DFT results

hexagonal Zr₆Al₂P in P6̄2m, hexagonal by DFT (r2SCAN) → volume-normalised absorption cross-section of a small spherical particle in water over 400–700 nm 18 μm²/μm³, volume-normalised absorption cross-section of a small spherical particle in water over 700–1350 nm 4.7 μm²/μm³